Calculated properties

r2SCAN run on Sc₆MgHf₂ (P-6m2) finished: convex hull distance ΔE_hull = 58 meV per atom, atomisation energy per atom = 4.24 eV atom⁻¹, electronic DOS g(EF) = 0.67 per eV per atom, γ_band = 14.13 mJ/(mol K²), density = 4.96 g/cm³, formation energy with SOC = 0.044 eV atom⁻¹
r2SCAN run on SrAlSi (P6₃/mmc) finished: convex hull distance ΔE_hull = 0.0 meV per atom, atomisation energy per atom = 3.82 eV atom⁻¹, electronic DOS g(EF) = 0.40 per eV per atom, γ_band = 2.85 mJ/(mol K²), density = 3.17 g/cm³; vs observed: SrAlSi (phase not stated): Sommerfeld coefficient = 5.4 mJ/(mol K²)
r2SCAN run on LaYSc₃ (C2/m) finished: convex hull distance ΔE_hull = 103 meV per atom, atomisation energy per atom = 3.92 eV atom⁻¹, electronic DOS g(EF) = 1.45 per eV per atom, γ_band = 17.10 mJ/(mol K²), density = 4.17 g/cm³
r2SCAN+U run on NiCr₃(PO₄)₆ (P1) finished: convex hull distance ΔE_hull = 123 meV per atom, electronic DOS g(EF) = 0.19 per eV per atom, γ_band = 15.6 mJ/(mol K²), density = 3.17 g/cm³